Task: estimate the PBE result for FeCoMn2 (space group F-43m).
Answer: unit cell volume 182.6 Å³, number of formula units Z 4 and volume per atom 11.41 Å³

Task: estimate the PET-OMat-S (machine-learned potential) result for AuPt (space group P-6m2).
Answer: cell volume 41.07 Å³ and number of formula units Z 1

Q: What does r²SCAN+U give for W3O8 (space group P21)?
A: The cell volume V (44 atoms) is 741.4 Å³.

Task: estimate the LDA result for hcp thallium metal.
Answer: unit cell volume 54.58 Å³ and number of atoms in the cell 2